DFT results

intermetallic AcNiSn₃ [No. 65] by r²SCAN -> net moment 0.00 μB/atom
ThOTe [No. 129], without spin polarization by r2SCAN+rVV10 -> density 9.58 g/cm³, cohesive energy 6.84 eV/atom; vs expt.: ThOTe (PbFCl type, P4/nmm): density 9.72 g/cm³ (X-ray density, X-ray diffraction)
Ti₂Mo₅S₁₃ (titanium molybdenum sulfide) [No. 146] by DFT-LDA -> energy of formation -1.10 eV/atom
fluorite-type ScH₂ [No. 225] by GGA-PBEsol -> density of states within about 0.2 eV of the Fermi level 0.233 states/eV per atom, mean Fermi velocity 5.660 10⁵ m/s, shear modulus (Hill average) 66.35 GPa, Young's modulus (Hill average) 163.9 GPa, elastic constant C11 167.8 GPa, elastic constant C12 70.67 GPa
Ni [Fm-3m] by GGA-PBE -> shear modulus 96.1 GPa, Young's modulus 248 GPa; vs expt.: shear modulus 76 GPa (fcc), Young's modulus 200 GPa (fcc, 298 K)
alpha-NiS by RPBE -> density of states within about 0.2 eV of the Fermi level 0.691 states/eV per atom
TiNbWAl5 [P4/mmm] by GGA-PBEsol -> elastic constant C33 206.8 GPa, elastic constant C44 93.33 GPa, Poisson's ratio (Hill average) 0.303
B₂NP [No. 156], +1.6% axial strain in the [1-100] direction by GW (G0W0 from PBE) -> theoretical band gap 1.08 eV